First-principles data

Formula & Theory & Remark & Constant-volume specific heat (harmonic approximation, 500 K) [J/g·K] & Constant-volume specific heat (harmonic approximation, 600 K) [J/g·K] \\
\hline
glassy ZnO-In$_2$O$_3$-ZrO$_2$-Ga$_2$O$_3$ (18.6 mol% ZrO$_2$, 16.1 mol% In$_2$O$_3$ and 8.1 mol% Ga$_2$O$_3$, balance ZnO) & r2SCAN+rVV10 & a learned potential made the glass & 0.510 & 0.525 \\